Computed values

r2SCAN+rVV10 run on monoclinic K2PbMgCl6 [P21/c, No. 14] finished: occupied Cl 3p band centre relative to the VBM = -1.53 eV